{"formula": "I4/mmm ZrAl3(101) on R3m BaTiO3(11-20)", "xc": "r²SCAN+rVV10", "remark": "this method failed a lab check: work of separation", "work of separation W_sep [J/m²]": 1.68}
{"formula": "α-Al(110)/tetragonal Zr3Te(110) interface", "xc": "r²SCAN+rVV10", "work of separation W_sep [J/m²]": 3.86, "shortest nearest-neighbour distance across the interface [Å]": 2.74, "interfacial contact potential [eV]": 0.689}
{"formula": "orthorhombic CaSO4(010)/cubic Sc2O3(100) interface", "xc": "r²SCAN+rVV10", "work of separation W_sep [J/m²]": 1.02, "shortest nearest-neighbour distance across the interface [Å]": 2.08, "interface dipole potential [eV]": -0.202}
{"formula": "Mo(110)/TaN-terminated ε-TaN-structured TaN(11−21) interface", "xc": "r²SCAN+rVV10", "work of separation W_sep [J/m²]": 3.63, "interfacial work of adhesion (bounded above by 2γ of the metal) [J/m²]": 3.63, "Young contact angle θ_Y [degrees]": 85.6, "equilibrium interface separation d_eq [Å]": 2.02}
{"formula": "tetragonal LaCuOSe(100)/cubic CsH(111) interface", "xc": "r²SCAN+rVV10", "work of separation W_sep [J/m²]": 0.56, "shortest nearest-neighbour distance across the interface [Å]": 2.51, "interface dipole potential [eV]": 1.88}
{"formula": "orthorhombic CdP2(010)/cubic Sc2O3(100) interface", "xc": "r²SCAN+rVV10", "work of separation W_sep [J/m²]": 1.21, "shortest nearest-neighbour distance across the interface [Å]": 2.21, "interface dipole potential [eV]": 1.26}
{"formula": "bilayer As", "xc": "r²SCAN+rVV10", "ideal work of separation [J/m²]": 0.211, "shear stiffness K_s [GPa/nm]": 10.1, "interlayer distance between facing atomic planes [Å]": 3.366}
{"formula": "trigonal NiTe2(0001)/hexagonal Mg(0001) interface", "xc": "r²SCAN+rVV10", "work of separation W_sep [J/m²]": 0.997, "shortest nearest-neighbour distance across the interface [Å]": 2.82, "interfacial contact potential [eV]": 0.818}
{"formula": "tetragonal TiGa3(001)/cubic TaN(100) interface", "xc": "r²SCAN+rVV10", "work of separation W_sep [J/m²]": 2.85, "shortest nearest-neighbour distance across the interface [Å]": 2.00, "interfacial contact potential [eV]": 1.07}
{"formula": "fcc Ni(110)/orthorhombic LaYO3(100) interface", "xc": "r²SCAN+rVV10", "remark": "this method failed a lab check: work of separation", "work of separation W_sep [J/m²]": 2.16}
{"formula": "orthorhombic ScGe2(010)/tetragonal CuMnAs(001) interface", "xc": "r²SCAN+rVV10", "work of separation W_sep [J/m²]": 3.29, "shortest nearest-neighbour distance across the interface [Å]": 2.48, "interfacial contact potential [eV]": 0.46}
{"formula": "CsCl-type HoMg(100)/hexagonal WC(10-10) interface", "xc": "r²SCAN+rVV10", "work of separation W_sep [J/m²]": 3.74, "shortest nearest-neighbour distance across the interface [Å]": 2.23, "interfacial contact potential [eV]": -2.46}